Computed values

## MgSc₃Co₂ (#123)
PBEsol+SOC results
remark: doubtful
density of states N(E) averaged over approximately EF ± 0.2 eV: 0.618 states/eV per atom